DFT results

We ran HSE12 on a (1 0 0) slab of LiBaGaP2 (space group C2/m, No. 12) (5.4 Å film) (remark: doubtful: it includes the strain energy of another functional's geometry) and found that its specific surface energy is 0.92 J/m².